{"compound": "MgNi2Pt9Zn4(101)", "space_group": "Pmmm", "method": "DFT (r2SCAN)", "surface energy per unit area [J m⁻²]": 1.55}
{"compound": "orthorhombic BeSiN2", "space_group": "Pna21", "system": "(210) surface", "method": "DFT (r2SCAN)", "surface energy per unit area [J m⁻²]": 2.69}
{"compound": "scandium aluminate perovskite(121)", "system": "terminated by O over 2 O, O and O", "method": "DFT (r2SCAN)", "surface energy per unit area [J m⁻²]": 1.67}
{"compound": "TiTaRe2", "space_group": "R-3m", "system": "(11-26) surface", "method": "DFT (PBEsol)", "surface energy per unit area [J m⁻²]": 3.68}
{"compound": "SrSn2Bi(111)", "space_group": "P4/mmm", "method": "r²SCAN+rVV10", "surface energy per unit area [J m⁻²]": 0.48}
{"compound": "SmTiGe(001)", "space_group": "I4/mmm", "method": "DFT (r2SCAN)", "surface energy per unit area [J m⁻²]": 0.78}
{"compound": "In3Sn3Sb2(001)", "space_group": "P-4m2", "method": "DFT (r2SCAN)", "surface energy per unit area [J m⁻²]": 0.58}
{"compound": "Hf5AlPb2(101)", "space_group": "I4/mcm", "system": "slab thickness = 9.8 Å", "method": "HSE03", "remark": "doubtful: it includes the strain energy of another functional's geometry", "surface energy per unit area [J m⁻²]": 1.61}
{"compound": "Cu3GaTe4(114)", "space_group": "I-42m", "method": "r²SCAN+rVV10", "surface energy per unit area [J m⁻²]": 0.59}
{"compound": "Li2BaGa2Ge2(0001)", "space_group": "R-3m", "method": "DFT (r2SCAN)", "surface energy per unit area [J m⁻²]": 0.81}
{"compound": "CrCo3", "space_group": "P-6m2", "system": "(10-12) surface", "method": "DFT (r2SCAN)", "surface energy per unit area [J m⁻²]": 2.31}
{"compound": "NiAs-type niobium monosulfide(10-10)", "system": "slab thickness = 11.3 Å", "method": "DFT-LDA", "remark": "doubtful: it includes the strain energy of another functional's geometry", "surface energy per unit area [J m⁻²]": 1.20}